Computed values

Ti$_3$Mn$_2$Pd [P4/mmm, tetragonal]
functional: r2SCAN
average volume per atom: 14 Å^3/atom

amorphous Ni-N-Si (31 at.% N and 14 at.% Si, balance Ni)
functional: r2SCAN
remark: a learned potential made the glass; this method failed its lab check
sum of electronic and vibrational thermal conductivities at 300 K: 3.40 W/m·K
electronic thermal conductivity at 300 K: 2.73 W/m·K
vibrational thermal conductivity at 300 K: 0.67 W/m·K

(101) UMn$_2$Ge$_2$ surface [I4/mmm, tetragonal], outermost layer Mn, subsurface Ge and, on the other side, outermost layer U, subsurface Mn
functional: r2SCAN
γ$_{avg}$: 1.97 J/m²
mean direction-averaged surface stress (tensile positive): -0.2 N/m

Fe$_7$Co [Immm, orthorhombic]
functional: r2SCAN
real relative permittivity (n² − k²) at 633 nm: -1.5
imaginary dielectric function ε$_2$(633 nm): 19

monoclinic V$_2$O$_5$(001) covered by rhombohedral B$_6$P(01$\bar{1}$2)
functional: r2SCAN+rVV10 with HSE06 band edges
band offset VBM(B$_6$P) − VBM(V$_2$O$_5$): 0.39 eV
band offset CBM(B$_6$P) − CBM(V$_2$O$_5$): 0.76 eV

Mg$_2$Pd$_4$GaSn [R$\bar{3}$m, rhombohedral]
functional: r2SCAN
formation energy per atom: -0.7 eV/atom

3R-copper indium oxide, uniaxially strained by +1% along [0001], zero transverse strain
functional: PET-MAD-S 1.6+D3(BJ) (machine-learned potential)
energy relative to the unstrained structure: 1.457 meV per atom
axial stress under uniaxial loading (tensile positive): 3.377 GPa

CaAg2S2 [P-3m1], (11-20) surface, 4.1 Å film
functional: PBEsol
surface ionisation energy: 4.7 eV

Cu2HgGeTe2Se2 [C2], electrons
functional: r2SCAN with spin–orbit coupling
remark: The undoped crystal's own electrons and holes change the coefficient by 10 μV/K or more up to 10¹⁹ per cm³ at 300 K, up to 10¹⁹ at 600 K and up to 10²⁰ at 900 K, and the second set's often at heavier doping and lower temperature too. Those values hang on the overlap, and on giving electrons and holes the same relaxation time. r2SCAN can close a real gap. HSE06 gives these bands a gap of 0.34 eV
maximum PF/τ at 300 K: 3.8 ×10¹⁰ W/(m K² s)
maximum PF/τ at 600 K: 11 ×10¹⁰ W/(m K² s)
maximum PF/τ at 900 K: 20 ×10¹⁰ W/(m K² s)

K$_3$SmF$_6$ [P2$_1$/c, monoclinic]
functional: r2SCAN
remark: 4f levels left out
hull distance: 50 meV per atom
mass density: 3.33 g/cm³

Y$_6$Mg$_5$Zn [Cmmm, orthorhombic]
functional: r2SCAN
bare conduction-electron plasma energy E$_p$: 3.06 eV
lowest principal unscreened plasma frequency: 3.00 eV
lowest-energy plasmon: 11.65 eV
plasmonic quality factor −ε$_1$/ε$_2$ at 633 nm: 0.14
total solar absorptance of an opaque surface: 45 %
fraction of daylight transmitted by a 10-nm-thick film: 29 %

platinum dioxide [R$\bar{3}$m, rhombohedral]
functional: r2SCAN+rVV10 shifted to the HSE06 gap
refractive index in the long-wavelength limit: 2.59
electronic dielectric constant: 6.73
RI at 589 nm: 2.73
Δn (long-wavelength limit): 0.621
birefringence value (Δn) at λ = 589 nm: 0.703
Abbe coefficient: 16